CsRb3Gd4S8 in R-3m
functional: HSE06 hybrid DFT
remark: without LO-TO splitting
highest-frequency Γ mode without LO–TO splitting: 276 cm⁻¹

Co2Al3 in P-3m1
functional: SevenNet-0 (machine-learned potential)
remark: without LO-TO splitting
highest-frequency Γ mode without LO–TO splitting: 324 cm⁻¹

AlB3P2As2 in Cmm2, on the lattice of AlB3P2Sb2
functional: PET-OMat-S (machine-learned potential)
remark: without LO-TO splitting
highest-frequency Γ mode without LO–TO splitting: 590 cm⁻¹

Y2BiTe in R-3m
functional: SevenNet-l3i5 (machine-learned potential)
remark: without LO-TO splitting
highest-frequency Γ mode without LO–TO splitting: 117 cm⁻¹

KSbSeS in P-1
functional: r2SCAN+rVV10
remark: without LO-TO splitting
highest-frequency Γ mode without LO–TO splitting: 319 cm⁻¹

Sr2Zn(OH)6 in P21/c
functional: r2SCAN meta-GGA
remark: without LO-TO splitting
highest-frequency Γ mode without LO–TO splitting: 3671 cm⁻¹

Li2ZrP2 in P-3m1
functional: HSE12s+SOC
remark: without LO-TO splitting
highest-frequency Γ mode without LO–TO splitting: 430 cm⁻¹

Pd3Cu5 in Cmmm, +2.4% uniaxial strain along [001], other dimensions held
functional: r2SCAN meta-GGA
remark: without LO-TO splitting
highest-frequency Γ mode without LO–TO splitting: 231 cm⁻¹